Calculated properties

orthorhombic Ba3SiSe5 in Pnma by r²SCAN + SOC => valence-band spin splitting 0.00 meV, valence-band spin-splitting strength α_v 0.00 eV Å, CB spin splitting 0.00 meV, spin-splitting coefficient α_CB 0.00 eV Å
triclinic La2AgPdO6 in P-1 by r2SCAN => 300 K effective density of valence-band states N_V 4.1e+19 per cm³, separation of the two highest valence bands in the VBM spin channel 0.03 eV, splitting between the highest spin-up and highest spin-down valence states 0.20 eV
monoclinic RbSeO2F in P21/m, (001) in-plane biaxial strain of +1.6%, no out-of-plane cell relaxation by r2SCAN => E_strain 1.001 meV/atom, ⟨σ_∥⟩ (tension positive) 0.794 GPa
Ho2Be2SiO7 in P-421m, at 600 K by r2SCAN => cubic-to-harmonic force ratio in percent at classical thermal displacements 20, percent 4-phonon contribution to τ⁻¹ of heat-carrying phonons 13, coherence contribution to lattice thermal conductivity in percent 22
cubic MgGa5O8 in F-43m by r2SCAN => C11 249 GPa, C12 149 GPa, C44 84.7 GPa
trigonal LaAlSi2 in P-3m1 by r2SCAN (remark: without LO-TO splitting) => highest optical phonon frequency at Γ 379 cm⁻¹
tetragonal CaInGa2 in P4/mmm by r2SCAN => E_form -0.32 eV atom⁻¹
orthorhombic WRuCoPt in Pmmm, at the lattice parameters of WRuCoNi by PET-OMat-S (machine-learned potential) => lowest optical phonon frequency at Γ (imaginary shown as negative) 104.3 cm⁻¹
tetragonal Ga2AlSb3 in I-4m2, antimony interstitial (Sb_i), in the growth limit that most favours this defect by r²SCAN+rVV10 with HSE06 band edges => formation energy for E_F in the middle of the band gap 3.27 eV
cubic TaCoRuSn in F-43m by r2SCAN => absolute difference between majority- and minority-spin VBM energies 0.26 eV, opposite-spin conduction band edge above the CBM 0.09 eV
triclinic Ca3YCoHf5Ti5SnO28 in P1 by HSE06 => computed minimum direct band gap 4.13 eV, computed band gap including spin-orbit coupling 4.05 eV
Lu3Si5 in contact with Si(111), with Cl segregation by r2SCAN => interface energy per unit area -0.05 J m-2
orthorhombic TiTaAgAl in Pmmm by HSE06 => lowest optical phonon frequency at Γ (imaginary shown as negative) 128.2 cm⁻¹
monoclinic AlNbO4 in C2/m, tungsten at the niobium position (W_Nb) by HSE06 (remark: further charges may be stable) => transition level ε(+1/0) measured from the VBM 3.96 eV, transition level ε(+1/0) measured down from the CBM 1.15 eV
orthorhombic Ti2AuC in Cmcm by r2SCAN => color coordinate L* 76, CIE a* 4, CIELAB b* (+ yellow, − blue) 5, chroma (C*_ab) 6
monoclinic SnPt2STe4Se in Cm, under +3% shear between [001] and [010] by HSE06+D3(BJ) => computed band gap 0.00 eV
ZrVI6 in P-31m by LDA (remark: not the ground state) => lowest optical phonon frequency at Γ (imaginary shown as negative) 38.44 cm⁻¹
chalcopyrite-type CuPN2, rhenium at the phosphorus position (Re_P), 1 in every 10 substituted by r²SCAN+SOC => computed HOMO-LUMO gap 0.454 eV
rhombohedral CuAlF6 in R-3 by PBEsol+SOC => magnetic moment 0.25 μ_B/atom
P3221 SiO2(10-10) on R-3m MgB9N(0001) by r²SCAN+rVV10 => minimum atom–atom distance between film and substrate 1.43 Å
tetragonal ordered Sn0.125Si0.875 in I-42m by CHGNet 0.3.0 (machine-learned potential) => volume per atom 22.2 A^3/atom
orthorhombic Ba2Fe3IrAs4 in C222, double counting: fixed, bands: r2scan, kelvin: 600 by r²SCAN+DMFT at 600 K with a fixed double counting => magnetic-ion contribution to the states at the poorer edge of the DMFT gap (0 if there is no gap or a wide band sets it) 0.00 %
cubic Pb2AlTaO6 in Fm-3m, (001) biaxial strain, ε = -2% by WC => E_strain 10.01 meV/atom, ⟨σ_∥⟩ (tension positive) -6.938 GPa
trigonal Hf2ZrSeTe5 in P3m1, P = 8 GPa by HISS+SOC => average DOS within approximately ±0.2 eV of the Fermi level 0.190 states/eV per atom